Calculated properties

r²SCAN run on chalcopyrite AgInTe2, (110)-oriented surface (remark: on (110), nearest to In and Te) finished: r2SCAN energy of CH4 fragments coadsorbed on neighboring sites = 1.07 eV